## FeO2Zn (P-6m2)
LDA results
remark: not the ground state
unit cell volume (Z = 1): 43.62 Å³

## Au4GeLi4 (I4/mmm)
HSE06 results
unit cell volume: 295.0 Å³
number of atoms in the cell: 18

## orthorhombic tridymite (SiO2) (C2221)
rigid-ion Morse (force field) results
unit cell volume: 364.3 Å³
number of formula units Z: 8
volume per atom: 15.18 Å³

## C46H26Cl6 (P-1)
r2SCAN+rVV10 results
unit cell volume (78 atoms): 862.7 Å³
volume per atom: 11.06 Å³